Calculated properties

CaP6N12H4 (Cmce) was studied in r2SCAN, where its phonon contribution to the entropy (T = 50 K) equals 9 J/(mol K), its phonon contribution to the entropy (T = 100 K) equals 41 J/(mol K), its phonon contribution to the entropy (T = 200 K) equals 133 J/(mol K), its phonon contribution to the entropy (T = 298 K) equals 230 J/(mol K), its phonon contribution to the entropy (T = 600 K) equals 485 J/(mol K) and its phonon contribution to the entropy (T = 1000 K) equals 727 J/(mol K). Within r2SCAN, the gold indium chromium sulfide AuInCr₄S₈ (F4̄3m, cubic) is found to have a phonon contribution to the entropy (T = 50 K) of 36 J/(mol K), a phonon contribution to the entropy (T = 100 K) of 108 J/(mol K), a phonon contribution to the entropy (T = 200 K) of 258 J/(mol K), a phonon contribution to the entropy (T = 298 K) of 374 J/(mol K), a phonon contribution to the entropy (T = 600 K) of 602 J/(mol K) and a phonon contribution to the entropy (T = 1000 K) of 777 J/(mol K). the gallium aluminum vanadium oxide GaAl₂VO₆ (R3, rhombohedral) was studied in r²SCAN+U, where its phonon contribution to the entropy (T = 50 K) equals 2 J/(mol K), its phonon contribution to the entropy (T = 100 K) equals 18 J/(mol K), its phonon contribution to the entropy (T = 200 K) equals 73 J/(mol K), its phonon contribution to the entropy (T = 298 K) equals 132 J/(mol K), its phonon contribution to the entropy (T = 600 K) equals 274 J/(mol K) and its phonon contribution to the entropy (T = 1000 K) equals 394 J/(mol K). the calcium titanium niobium oxide Ca₂TiNbO₆ (P2₁/m, monoclinic) was studied in r²SCAN+U, where its phonon contribution to the entropy (T = 50 K) equals 7 J/(mol K), its phonon contribution to the entropy (T = 100 K) equals 38 J/(mol K), its phonon contribution to the entropy (T = 200 K) equals 119 J/(mol K), its phonon contribution to the entropy (T = 298 K) equals 190 J/(mol K), its phonon contribution to the entropy (T = 600 K) equals 343 J/(mol K) and its phonon contribution to the entropy (T = 1000 K) equals 465 J/(mol K). Within r²SCAN+rVV10, Ba(AsF₆)₂ (P1, triclinic) is found to have a phonon contribution to the entropy (T = 50 K) of 54 J/(mol K), a phonon contribution to the entropy (T = 100 K) of 129 J/(mol K), a phonon contribution to the entropy (T = 200 K) of 260 J/(mol K), a phonon contribution to the entropy (T = 298 K) of 366 J/(mol K), a phonon contribution to the entropy (T = 600 K) of 591 J/(mol K) and a phonon contribution to the entropy (T = 1000 K) of 774 J/(mol K). the barium neodymium gallium oxide BaNdGaO₄ (P2₁2₁2₁, orthorhombic) was studied in r2SCAN, where its phonon contribution to the entropy (T = 50 K) equals 14.7 J/(mol K), its phonon contribution to the entropy (T = 100 K) equals 51.8 J/(mol K), its phonon contribution to the entropy (T = 200 K) equals 120.4 J/(mol K), its phonon contribution to the entropy (T = 298 K) equals 174.3 J/(mol K), its phonon contribution to the entropy (T = 600 K) equals 283.5 J/(mol K) and its phonon contribution to the entropy (T = 1000 K) equals 369.6 J/(mol K). Rb2CuAuBr6 (I4/mmm) was studied in r²SCAN+rVV10, where its phonon contribution to the entropy (T = 50 K) equals 136 J/(mol K), its phonon contribution to the entropy (T = 100 K) equals 267 J/(mol K), its phonon contribution to the entropy (T = 200 K) equals 424 J/(mol K), its phonon contribution to the entropy (T = 298 K) equals 520 J/(mol K), its phonon contribution to the entropy (T = 600 K) equals 693 J/(mol K) and its phonon contribution to the entropy (T = 1000 K) equals 820 J/(mol K). the barium calcium aluminum phosphide Ba₂CaAl₂P₄ (C2/m, monoclinic) was studied in r²SCAN+rVV10, where its phonon contribution to the entropy (T = 50 K) equals 27.9 J/(mol K), its phonon contribution to the entropy (T = 100 K) equals 85.5 J/(mol K), its phonon contribution to the entropy (T = 200 K) equals 190.8 J/(mol K), its phonon contribution to the entropy (T = 298 K) equals 268.2 J/(mol K), its phonon contribution to the entropy (T = 600 K) equals 416.7 J/(mol K) and its phonon contribution to the entropy (T = 1000 K) equals 529.2 J/(mol K).